Computed values

We ran r2SCAN+rVV10 and HSE06 on trigonal NiNF [P-3m1] and found that its highest infrared-active longitudinal optical mode frequency is 511 cm-1.
We ran r2SCAN on Al2GeO5 [Pnnm] (remark: has imaginary modes) and found that its highest infrared-active longitudinal optical mode frequency is 937 cm-1.
When orthorhombic Ba2VN3 [Cmce] is calculated with r2SCAN, the highest infrared-active longitudinal optical mode frequency is 913 cm-1.
When Ca3As2 [P-3m1] is calculated with r2SCAN and r2SCAN+rVV10, the highest infrared-active longitudinal optical mode frequency is 267 cm-1.
We ran r2SCAN on trigonal YCuSe2 [P3m1] and found that its highest infrared-active longitudinal optical mode frequency is 246 cm-1.
When monoclinic CrPSeS3 [C2/m] is calculated with r2SCAN+rVV10 and PBEsol+U, the highest infrared-active longitudinal optical mode frequency is 615 cm-1.
We ran r2SCAN and HSE06 on orthorhombic Ba2La4CuPtO10 [Cmmm] and found that its highest infrared-active longitudinal optical mode frequency is 683 cm-1.
When alpha-Mg2P2O7 [P21/c] is calculated with r2SCAN, the highest infrared-active longitudinal optical mode frequency is 1256 cm-1.